Simulation summary

Ba4AsTe3 (Pm-3m, #221) was studied in WC, where its cell volume (8 atoms) equals 324.8 Å³.
Within r²SCAN, Pa2OsAl3 (P63/mmc) is found to have a cell volume of 224.0 Å³ and a number of atoms in the cell of 12.
Within SevenNet-l3i5 (machine-learned potential), HfTiTa2N4 (P2/m, #10) is found to have a cell volume (8 atoms) of 86.06 Å³.
Within GGA-PBEsol, HfPt5Al (P4/mmm, #123) is found to have a cell volume of 111.4 Å³, a number of formula units Z of 1 and a volume per atom of 15.91 Å³.
Na4AlGaF10 (C2/m) was studied in GGA-PBEsol, where its cell volume equals 411.5 Å³ and its number of formula units Z equals 2.
BiAlS2 (P2/c, #13) was studied in r²SCAN, where its cell volume (8 atoms) equals 176.3 Å³.
HfNbN2 (P-6m2, #187) was studied in GGA-PBEsol, where its cell volume (4 atoms) equals 44.35 Å³ and its volume per atom equals 11.09 Å³.
SnIn2Se4 (I-4m2, #119) was studied in r²SCAN, where its cell volume equals 369.0 Å³ and its number of formula units Z equals 2.
Within N12, In3TiAl2Sb6 (Pmm2, #25) is found to have a cell volume of 383.2 Å³ and a number of atoms in the cell of 12.
Pt2ZrS4Te2 (P3m1, #156) was studied in optB88-vdW, where its cell volume equals 204.0 Å³, its number of atoms in the cell equals 9 and its volume per atom equals 22.67 Å³.
Ta6VFe (Pmmm, #47) was studied in r²SCAN, where its cell volume equals 132.5 Å³, its number of formula units Z equals 1 and its volume per atom equals 16.57 Å³.
Within GGA-PBE, Cr2SnO6 (P42/mnm, #136) is found to have a cell volume of 190.6 Å³ and a number of atoms in the cell of 18.
LiCu3ZrSe4 (P-43m) was studied in GGA-PBE, where its cell volume (9 atoms) equals 200.9 Å³.
Within HSEsol, MgHf4Zn (P4/mmm, #123) is found to have a cell volume (6 atoms) of 124.7 Å³.
K3Ir2H9 (P63/mmc, #194) was studied in r²SCAN, where its cell volume (28 atoms) equals 404.9 Å³ and its volume per atom equals 14.46 Å³.
Within GGA-PBEsol, Ti2Si3 (Fmmm, #69) is found to have a cell volume of 576.0 Å³ and a number of formula units Z of 8.
InGa2BAs4 (Pm) was studied in r²SCAN, where its cell volume equals 173.6 Å³ and its number of formula units Z equals 1.
Within RPBE, spinel sodium tungstate is found to have a cell volume of 836.6 Å³, a number of atoms in the cell of 56 and a volume per atom of 14.94 Å³.
ZrFe3 (R-3m) was studied in r²SCAN, where its cell volume (hexagonal axes) equals 513.7 Å³, its number of atoms in the cell equals 36 and its volume per atom equals 14.27 Å³.
MgZnGeSiO6 (Cc) was studied in MACE-MPA-0+D3(BJ) (machine-learned potential), where its cell volume equals 448.3 Å³ and its number of formula units Z equals 4.
Within GGA-PBEsol, InGa3PBi3 (Pmm2, #25) is found to have a cell volume (8 atoms) of 237.4 Å³.
Within PBE+D3(BJ), AlIn2Ga9Se12 (P31m, #157) is found to have a cell volume of 612.4 Å³ and a number of formula units Z of 1.
TiGe2O6 (P42/mnm) was studied in r2SCAN+rVV10, where its cell volume equals 173.3 Å³ and its number of atoms in the cell equals 18.
BaInP (Pnma) was studied in r²SCAN, where its cell volume equals 365.4 Å³, its number of formula units Z equals 4 and its volume per atom equals 30.45 Å³.